La2PdAgBi4 (Pccm) by r2SCAN+rVV10 → magnetic moment per formula unit 0.00 μB
NaCuPd2O6 (Cmmm, No. 65) by DFT (r2SCAN) → magnetic moment per formula unit 0.94 μB
Mg3Bi2 (R32) by DFT (PBE) → magnetic moment per formula unit 0.00 μB
Fe2Co3MnNi2 (Pmmm, No. 47) by DFT (PBEsol) (remark: another spin order may be lower) → magnetic moment per formula unit 13.70 μB